Researchers measured I (mean over 0-100 C, 273 to 373 K) and found that its heat capacity is 3.51 k_B per atom. Researchers measured I (mean over the range, 282 to 370 K) and found that its heat capacity is 3.45 k_B per atom.